V_O in alpha-strontium metasilicate (8f (0.22, 0.41, 0.38), growth conditions giving the lowest defect formation energy) was studied in r²SCAN with HSE06 band edges (remark: further charges may be stable), where its defect formation energy E^f for a mid-gap Fermi level equals 1.02 eV.

Within r²SCAN+rVV10, Tl2SeI2Br4 (I4/m, No. 87) is found to have an energy above the hull (EAH) of 20 meV atom⁻¹, an E_coh per atom of 2.28 eV atom⁻¹, a crystallographic density Dx of 5.99 g/cm3 and an E_form (SOC) of -0.432 eV atom⁻¹.

V_Hf in hafnium tin oxide (HfSnO4) (Cmmm, No. 65) (under the most favorable growth conditions for the defect) was studied in r²SCAN with HSE06 band edges, where its defect formation energy E^f for a mid-gap Fermi level equals 7.05 eV.

Li2CuPuCl8 (P-1) was studied in r²SCAN+rVV10, where its cell volume per atom equals 22.9 Å³ per atom.

Pt5Cu4Al intermetallic (P4/mmm, No. 123) was studied in r2SCAN, where its Al-site Vzz equals 0.03 ×10²¹ V/m².

Sb_Bi in CaCuBi intermetallic (P4/nmm, No. 129) (1 in every 8 substituted) was studied in HSE06, where its electronic DOS in a window of about ±0.4 eV centered on the Fermi energy equals 0.066 states/eV per atom.

Sc8Cu2In intermetallic (C2/m, No. 12) was studied in r2SCAN, where its Cu-site Vzz equals 2.92 ×10²¹ V/m², its ηQ(Cu) equals 0.94, its absolute value of the nuclear quadrupole coupling constant of copper equals 15.5 MHz, its highest nuclear quadrupole resonance frequency of copper equals 8.84 MHz, its In-site Vzz equals 3.29 ×10²¹ V/m² and its ηQ(In) equals 0.50.

VRhPt2 intermetallic (P4/mmm, No. 123) was studied in r2SCAN, where its Fermi-level density of states equals 0.97 per eV per atom.

lanthanum gadolinium vanadium oxide (LaGd3V4O16) (C222, No. 21) was studied in r2SCAN, where its theoretical Eg equals 3.38 eV.

N on As's site next to Si on As's site in zinc-blende GaAs (F-43m) was studied in r2SCAN, where its association energy (N_As[0] + Si_As[-1] ⇌ (N_As-Si_As)[-1], isolated defects minus complex) equals 0.02 eV.

ZnGa6Al2 intermetallic (P-6m2, No. 187) was studied in r2SCAN, where its intensity reflection coefficient at 450 nm equals 95 %, its intensity reflection coefficient at 550 nm equals 94 %, its intensity reflection coefficient at 633 nm equals 95 % and its intensity reflection coefficient at 650 nm equals 95 %.

Within PBEsol, Ta2W2Nb (C2/m) is found to have a minimum optical phonon frequency ω_min at the Γ point (imaginary modes negative) of 107.9 cm^-1.

Within r²SCAN+rVV10 with HSE06 band edges, Fm-3m ZrO2(111) on Pn-3m Cu2O(111) is found to have a VBO (ZrO2 relative to Cu2O) of -2.29 eV and a CBO (ZrO2 relative to Cu2O) of 0.756 eV.

CoNi3 intermetallic (I4/mmm, No. 139) was studied in r2SCAN, where its N_3d(EF) of Co in states/(eV·Co atom) equals 1.22 and its N_3d(EF) of Ni in states/(eV·Ni atom) equals 1.03.

Within r²SCAN+rVV10, lithium tantalum bismuth oxide (Li2TaBiO6) (R3, No. 146) (+1% isotropic strain within the (0001) plane) is found to have a strain energy of 1.537 meV atom⁻¹ and an average in-plane normal stress (+ tensile, − compressive) of 2.233 GPa.

Ba2Co2Zn intermetallic (R-3m, No. 166) was studied in PBEsol, where its minimum optical phonon frequency ω_min at the Γ point (imaginary modes negative) equals 25.52 cm^-1.

MoFe4Ni intermetallic (F-43m, No. 216) was studied in r2SCAN, where its N_4d(EF) of Mo in states/(eV·Mo atom) equals 0.59, its N_3d(EF) of Fe in states/(eV·Fe atom) equals 0.77 and its N_3d(EF) of Ni in states/(eV·Ni atom) equals 0.77.

MgPd7Sb2As2 (I4/mmm, No. 139) was studied in r2SCAN, where its number of 4s electrons per arsenic atom in filled states equals 1.7, its mean energy of the filled arsenic 4s states measured from the Fermi level equals -11.31 eV, its number of 4p electrons per arsenic atom in filled states equals 3.4 and its mean energy of the filled arsenic 4p states measured from the Fermi level equals -3.64 eV.

rubidium copper hafnium chloride (RbCu2HfCl8) (P-1, No. 2) was studied in r²SCAN+rVV10, where its abs(m_spin) on Cu (SOC) equals 0.34 μ_B.

Within r2SCAN, germanium(IV) sulfide (GeS2) (I-42d, No. 122) (at T = 600 K) is found to have a phonon thermal conductivity (κph) of 3.3 W/m-K, a lattice thermal conductivity κ_pure of isotopically pure material of 3.4 W/m-K, a κph with boundary scattering for 100 nm grains of 2.5 W/m-K, a lattice contribution to the thermal diffusivity of 2.0 mm²/s, a volumetric specific heat at constant volume of 1.65 MJ/(m³ K) and a heat-capacity-weighted mean anharmonic linewidth relative to frequency (%) of 1.7.

Within r2SCAN, Ba5Sr24 (R3m) is found to have a theoretical Eg of 0.00 eV.

scandium zirconium molybdenum oxide (ScZrMoO6) (P42nm, No. 102) was studied in r²SCAN+U, where its asymptotic Curie temperature equals -2.9 K.

Within r2SCAN, YCd4 intermetallic (Pmma, No. 51) is found to have a cell volume per atom of 23.2 Å³ per atom.

Within r²SCAN+U, Co7O2(AsO6)(AsO4) (Imma) (at 300 K) is found to have a phonon thermal conductivity (κph) of 8.4 W/m-K, a lattice thermal conductivity κ_pure of isotopically pure material of 8.5 W/m-K, a κph with boundary scattering for 100 nm grains of 4.9 W/m-K, a lattice contribution to the thermal diffusivity of 2.9 mm²/s, a volumetric specific heat at constant volume of 2.96 MJ/(m³ K) and a heat-capacity-weighted mean anharmonic linewidth relative to frequency (%) of 1.9.